Computed values

Task: estimate the r2SCAN result for half-Heusler MnNiSb (F-43m).
Answer: volume of the conventional unit cell 204.5 Å³, number of formula units Z 4 and volume per atom 17.04 Å³

Task: estimate the HSE06 result for SrCaCuO2F2 (Cmcm).
Answer: unit cell volume 377.2 Å³ and number of formula units Z 4

Q: What does PBEsol give for Nb3VCr2Co2 (I4mm)?
A: The conventional cell volume (16 atoms) is 215.7 Å³ and the volume per atom is 13.48 Å³.

Q: What does r2SCAN+SOC give for Ta2Ge (I4/mmm)?
A: The conventional cell volume (Z = 2) is 101.8 Å³ and the volume per atom is 16.97 Å³.

Task: estimate the PET-OMAD-S+D3(BJ) (machine-learned potential) result for C5H7N11O6 (P-1).
Answer: unit cell volume (Z = 2) 575.9 Å³

Q: What does PET-MAD-S 1.6 (machine-learned potential) give for YSc4InN6 (P2/m)?
A: The conventional cell volume is 144.8 Å³, the number of atoms in the cell is 12 and the volume per atom is 12.07 Å³.

Q: What does PET-MAD-S 1.6 (machine-learned potential) give for TiAl (R-3m)?
A: The unit cell volume (hexagonal axes) is 98.59 Å³ and the number of formula units Z is 3.

Task: estimate the PBE result for 2H-CuAlO2 (P6_3/mmc).
Answer: cell volume 82.09 Å³, number of formula units Z 2 and volume per atom 10.26 Å³